tetragonal CrInPt2 (P4/mmm), (001) biaxial strain, ε = +1.2% by HSE06 hybrid DFT → theoretical energy gap 0.0 eV
rhombohedral Br6In2PrRb (R3) by HSE06 hybrid DFT (remark: 4f levels left out) → theoretical energy gap 3.8 eV
monoclinic AgAuBa2O4 (C2/m) by TASK → theoretical energy gap 1.1 eV
monoclinic Cs4KO6Re (C2/m) by HSE06 hybrid DFT → theoretical energy gap 3.5 eV